Computed values

Compound  Theory  Remark  Result
Si0.09375Ge0.90625/Si0.25Ge0.75 on Ge(001)  HSE06 with spin–orbit coupling  -  electron barrier from the first layer into the second -0.080 eV; hole barrier from the first layer into the second 0.091 eV; theoretical first layer's gap 0.776 eV; theoretical second layer's gap 0.788 eV
ZnSSe (Se content 93.75%)/CdMgS (Cd content 6.25%) heterojunction, pseudomorphic on GaAs(001)  HSE06 with spin–orbit coupling  -  electron barrier from the first layer into the second 0.442 eV; hole barrier from the first layer into the second 1.505 eV; theoretical first layer's gap 2.340 eV; theoretical second layer's gap 4.288 eV
AlAsSb (Sb content 25%)/In0.125Al0.875As0.375Sb0.625 heterojunction, pseudomorphic on In0.5Al0.5As(001)  HSE06 with spin–orbit coupling  -  electron barrier from the first layer into the second 0.222 eV; hole barrier from the first layer into the second -0.409 eV; theoretical first layer's gap 1.512 eV; theoretical second layer's gap 1.325 eV
AlAs/AlAsP (P content 12.5%) heterojunction, pseudomorphic on GaAs(110)  HSE06 with spin–orbit coupling  -  electron barrier from the first layer into the second -0.039 eV; hole barrier from the first layer into the second 0.057 eV; theoretical first layer's gap 1.969 eV; theoretical second layer's gap 1.987 eV
GaSb/InAlP (In content 56.25%) heterojunction, pseudomorphic on In0.5625Ga0.4375As(110)  HSE06 with spin–orbit coupling  -  electron barrier from the first layer into the second -0.0727 eV; hole barrier from the first layer into the second 1.43 eV; theoretical first layer's gap 0.412 eV; theoretical second layer's gap 1.77 eV
AlSb/Al0.75Ga0.25Sb on AlSb(110)  HSE06 with spin–orbit coupling  -  electron barrier from the first layer into the second -0.0129 eV; hole barrier from the first layer into the second -0.127 eV; theoretical first layer's gap 1.54 eV; theoretical second layer's gap 1.40 eV
InAlP (In content 75%)/GaAs heterojunction, pseudomorphic on GaAs(001)  HSE06 with spin–orbit coupling  -  electron barrier from the first layer into the second -0.201 eV; hole barrier from the first layer into the second -0.497 eV; theoretical first layer's gap 2.002 eV; theoretical second layer's gap 1.304 eV
ZnCdSe (Zn content 62.5%)/MgSe heterojunction, pseudomorphic on Zn0.625Cd0.375Se(001)  HSE06 with spin–orbit coupling  -  electron barrier from the first layer into the second 0.808 eV; hole barrier from the first layer into the second 0.876 eV; theoretical first layer's gap 1.85 eV; theoretical second layer's gap 3.54 eV
InAs0.875Sb0.125/AlSb on Al0.5625Ga0.4375Sb(110)  HSE06 with spin–orbit coupling  -  electron barrier from the first layer into the second 1.440 eV; hole barrier from the first layer into the second -0.070 eV; theoretical first layer's gap 0.130 eV; theoretical second layer's gap 1.500 eV
InAs0.875P0.125/In0.8125Al0.1875As on InAs(001)  HSE06 with spin–orbit coupling  -  electron barrier from the first layer into the second 0.189 eV; hole barrier from the first layer into the second 0.018 eV; theoretical first layer's gap 0.382 eV; theoretical second layer's gap 0.589 eV
PbZrO3/Sr0.5Pb0.5ZrO3 heterojunction, pseudomorphic on Ba0.5Pb0.5Zr0.5Sn0.5O3(001)  a dielectric-dependent hybrid with spin–orbit coupling  this method failed a lab check: barrier for electrons  electron barrier from the first layer into the second 0.876 eV
GaAs0.125Sb0.875/GaSb on InP0.75Sb0.25(001)  HSE06 with spin–orbit coupling  -  electron barrier from the first layer into the second 0.168 eV; hole barrier from the first layer into the second -0.098 eV; theoretical first layer's gap 0.576 eV; theoretical second layer's gap 0.646 eV
In0.5625Al0.4375As0.875Sb0.125/Al0.375Ga0.625Sb on GaP0.125Sb0.875(110)  HSE06 with spin–orbit coupling  -  electron barrier from the first layer into the second 0.686 eV; hole barrier from the first layer into the second -0.647 eV; theoretical first layer's gap 0.870 eV; theoretical second layer's gap 0.908 eV
Sr0.5Pb0.5Zr0.5Sn0.5O3/PbHfO3 heterojunction, pseudomorphic on PbHfO3(001)  a dielectric-dependent hybrid with spin–orbit coupling  this method failed a lab check: barrier for electrons  electron barrier from the first layer into the second -0.802 eV
In0.1875Al0.125Ga0.6875P/GaAsP (P content 75%) heterojunction, pseudomorphic on GaAs(001)  HSE06 with spin–orbit coupling  -  electron barrier from the first layer into the second -0.0169 eV; hole barrier from the first layer into the second -0.223 eV; theoretical first layer's gap 1.89 eV; theoretical second layer's gap 1.65 eV
GaP/AlAsP (P content 87.5%) heterojunction, pseudomorphic on GaP(001)  HSE06 with spin–orbit coupling  -  electron barrier from the first layer into the second -0.616 eV; hole barrier from the first layer into the second 0.472 eV; theoretical first layer's gap 2.218 eV; theoretical second layer's gap 2.074 eV